DFT results

Compound	Space group	Method	Product of λ and the phonons' mean square energy in r2SCAN [meV²]	Logarithmic mean energy of the phonons that couple [meV]
C49 HfSi<sub>2</sub>	Cmcm	r²SCAN	229	23.9